DFT results

BiVSbO6 (C2/c, monoclinic) was studied in r2SCAN+U, where its saturation magnetic polarisation Js equals 0.10 T.

trigonal Te (P3121) (at 600 K) was studied in r2SCAN+rVV10, where its median phonon mean free path for heat conduction equals 11 nm, its median velocity of the phonons responsible for heat conduction equals 1.6 km/s and its τ_median of heat-conducting phonons equals 6.3 ps.

Within HSE06 with spin–orbit coupling, conduction electrons in RuGa2 (Fddd, orthorhombic) is found to have a (PF/τ)_max (300 K) of 20 ×10¹⁰ W/(m K² s), a (PF/τ)_max (600 K) of 56 ×10¹⁰ W/(m K² s) and a (PF/τ)_max (900 K) of 91 ×10¹⁰ W/(m K² s).

HfTaNb2C2 (P3m1, trigonal) was studied in HSE (remark: doubtful: it includes the strain energy of another functional's geometry), where its formation energy from the elements equals -0.68 eV/atom.

Cs2NbI5Br (I4mm, tetragonal) was studied in r2SCAN+rVV10, where its hole effective mass mh* in the (001) plane equals 5.6 m₀ and its m*h,∥c equals 24 m₀.

Ba2LuInSe5 (Cmc21, orthorhombic) was studied in r2SCAN+rVV10 and r2SCAN, where its highest longitudinal piezoelectric constant e equals 0.21 C m⁻², its piezoelectric coefficient d33 maximized over crystal orientation equals 4.1 pC/N, its largest shear piezoelectric modulus d equals 6.4 pC/N, its hydrostatic piezoelectric strain coefficient (magnitude) equals 4.0 pC/N, its largest longitudinal open-circuit electric field per unit uniaxial stress equals 35.5 mV m/N and its maximum k_t² equals 0.6 %.

Within r²SCAN, Zr3Ti3Ge2P (P-62m, hexagonal) (remark: metallic, and in good metals electrons carry most of the heat) is found to have a bulk-to-shear modulus ratio of 1.55, a longitudinal sound velocity vL of 6.59 km/s, a shear-wave speed cs of 3.88 km/s, an average elastic wave velocity vm of 4.30 km/s, a Debye temperature θD of 492 K and a κL,min of 1.2 W/(m·K).

the GaN–a-Al0.9Pr0.1O1.5 interface was studied in r2SCAN with hybrid band edges (remark: a learned potential made the glass; 4f levels left out), where its valence-band offset ΔEv (barrier for holes) equals 1.19 eV.

HfRhCuSn (F-43m, cubic) was studied in DFT-LDA, where its cell volume per atom equals 15.9 Å³/atom.

Within r²SCAN, Ba3PaPu2O9 (C2/m) is found to have a formation energy from the elements of -3.43 eV/atom.

Within r²SCAN, the (10-2) facet of SrP7 (P21/c, monoclinic) (outermost layer Sr, subsurface P, from the bulk band edges) is found to have a surface electron affinity χ of 2.80 eV.

NaAg2InCl6 (R3, rhombohedral) (-3% biaxial strain in the (0001) plane) was studied in r²SCAN, where its lowest zone-center optical phonon frequency (negative if imaginary) equals 42.66 cm⁻¹, its ⟨ε∞⟩ equals 3.405 and its orientationally averaged refractive index in the long-wavelength limit equals 1.845.

CaAu2Ga3 (C2/m, monoclinic) was studied in r²SCAN, where its resistivity–mean free path product along the worst axis equals 25.7 ×10⁻¹⁶ Ω m².

Within r²SCAN, SrScAgS3 (Cmcm, orthorhombic) (on the lattice of SrScAgSe3) (remark: without LO-TO splitting) is found to have a maximum zone-center phonon frequency (no LO-TO splitting) of 287 cm⁻¹.

PtTeCl2 (P-1, triclinic) was studied in rev-vdW-DF2 (remark: doubtful), where its hole effective mass mh* harmonically averaged over directions equals 0.842 m₀, its Hill shear modulus equals 13.18 GPa, its Young's modulus (Voigt–Reuss–Hill average) equals 35.67 GPa and its Poisson's ratio (Voigt–Reuss–Hill average) equals 0.353.

Within r2SCAN with HSE06 band edges, Ge on Sb's site in Hf2ZrPt4Sb4 (I-42m) (site 4e at 0 0 0.27, in the growth that favours it most) is found to have a formation energy at the VBM for charge state 0 of 1.13 eV and a formation energy at the VBM for charge state -1 of 1.15 eV.